Computed values

When Remeika phase Sr$_3$Rh$_4$Sn$_{13}$ is calculated with r2SCAN meta-GGA, the field gradient Vzz (Sr) is 4.44 ×10²¹ V/m², the field gradient's asymmetry (Sr) is 0.00, the quadrupole coupling size (Sr) is 32.7 MHz, the highest NQR line (Sr) is 5.46 MHz, the field gradient Vzz (Rh) is 3.34 ×10²¹ V/m² and the field gradient's asymmetry (Rh) is 0.00. We ran r²SCAN+rVV10 on a film of tungsten (110) [Pm$\bar{3}$n] on silicon triboride (010) [Imma] (remark: this method failed a lab check: work of separation) and found that its work of separation is 4.76 J/m². We ran DFT (PBEsol) on Ti$_3$Re$_6$Al(1 0 0) surface [Amm2, orthorhombic] and found that its surface energy is 3.07 J/m2. When a Sr-on-Y antisite defect (Sr$_{Y}$) in Sr$_2$YAg$_5$S$_6$ [C2/m, monoclinic] (growth conditions most conducive to defect formation) is calculated with r²SCAN with HSE06 band edges, the formation energy with Fermi level at valence band top (charge 0) is 0.88 eV and the formation energy with Fermi level at valence band top (charge -1) is 0.94 eV. We ran r2SCAN meta-GGA on Sc$_2$Zr$_2$O$_7$(1 1 3) surface [Amm2, orthorhombic] and found that its surface energy is 1.07 J/m2. We ran r²SCAN+rVV10 on Na4Sc3UTe8 [R-3m] and found that its electron density of states mass is 1.4 m_e, its effective density of conduction states at 300 K is 4.4e+19 per cm³, its distance to the next conduction band of its spin is 0.00 eV, its hole mass is 16 m_e, its hole density of states mass is 7.7 m_e and its effective density of valence states at 300 K is 5.4e+20 per cm³. When Rb$_2$Mg(CO$_3$)$_2$ [R$\bar{3}$m, rhombohedral] is calculated with r2SCAN meta-GGA, the mean Bader charge (Rb) is 0.87 e, the mean Bader charge (Mg) is 1.80 e, the mean Bader charge (C) is 2.35 e and the mean Bader charge (O) is -1.37 e. We ran rVV10 on a Ti substitutional on Ga (Ti$_{Ga}$) in β-gallium selenide (1/16 substitution) and found that its net spin moment of the cell is 1 μB and its largest spin moment on one atom is 0.688 μB. We ran r2SCAN meta-GGA on moganite (silica) and found that its strongest infrared line is 1073 cm-1, its strongest infrared line's intensity is 602 km/mol, its total infrared intensity is 2427 km/mol and its highest polar longitudinal frequency is 1255 cm-1. We ran r2SCAN meta-GGA on Y$_4$Mg$_3$Rh [P4/mmm, tetragonal] and found that its mean Bader charge (Y) is 1.15 e, its mean Bader charge (Mg) is -0.74 e and its mean Bader charge (Rh) is -2.37 e. When double perovskite Sr$_2$MnMoO$_6$ [P2$_1$/c, monoclinic] is calculated with r²SCAN+U shifted to the HSE06 gap, the refractive index at 589 nm (nearly perpendicular to the bc plane) is 2.51, the refractive index at 589 nm (at 10° from c) is 2.53 and the refractive index at 589 nm (along b) is 2.54. We ran r²SCAN+rVV10 with HSE06 band edges on SrIn$_2$P$_2$ (0001) [P6$_3$/mmc] deposited on GST (0001) [P$\bar{3}$m1], lattice match 2 and found that its valence offset (film less substrate) is 0.120 eV and its conduction offset (film less substrate) is 0.789 eV. When a Sn-on-Lu antisite defect (Sn$_{Lu}$) in Lu$_2$Sn$_2$O$_7$ (lutetium stannate) [Fd$\bar{3}$m, cubic] (growth conditions most conducive to defect formation) is calculated with r²SCAN with HSE06 band edges, the formation energy with Fermi level in mid gap is 0.84 eV. When ordered Hg$_{0.75}$Zn$_{0.25}$S$_{0.5}$Se$_{0.5}$ [Cmm2, orthorhombic] (under uniaxial strain of -3% in the [100] direction) is calculated with r²SCANh, the calculated smallest direct gap is 0.532 eV. When Mg$_2$Rh$_5$SnSi$_2$ [P4/mbm, tetragonal] is calculated with r2SCAN meta-GGA, the colour CIELAB (L*) is 79, the colour CIELAB (a*) is 0.00, the colour CIELAB (b*) is 6 and the colour CIELAB (C*) is 6. When Y$_3$Au$_4$Zn$_4$ [Immm, orthorhombic] is calculated with r2SCAN meta-GGA, the states at Fermi level with spin-orbit coupling is 0.50 per eV per atom.